At the DFT-r2SCAN level, orthorhombic Mg5Au2Ga in Pbam, No. 55 shows a field gradient Vzz (Ga) of 7.55 ×10²¹ V/m², a field gradient's asymmetry (Ga) of 0.29, a quadrupole coupling size (Ga) of 31.2 MHz and a highest NQR line (Ga) of 15.8 MHz.
According to DFT-r2SCAN, tetragonal Rh2AuZn3 in P4/mmm, No. 123 has a colour CIELAB (L*) of 81, a colour CIELAB (a*) of 0.00, a colour CIELAB (b*) of 5 and a colour CIELAB (C*) of 5.